r2SCAN+rVV10 gives In15RhGe16Te48 (P312) a total magnetic moment per atom of 0.00 μB per atom.

DFT (r2SCAN) gives KPd2F5 (Pnma) a mean atomic volume of 15.2 Å3/atom.

r2SCAN+U predicts that the tavorite-type iron(III) sulfate fluoride (10-1) surface (C2/c, No. 15) (O-terminated, with FeSO2F beneath) has a local magnetic moment of the topmost Fe atoms of 3.94 Bohr magnetons.

HSE06 + SOC predicts that electrons in SrLaGa3O7 (Cmm2) has a maximum PF/τ at 300 K of 2.6 ×10¹⁰ W/(m K² s), a maximum PF/τ at 600 K of 7.2 ×10¹⁰ W/(m K² s) and a maximum PF/τ at 900 K of 13 ×10¹⁰ W/(m K² s).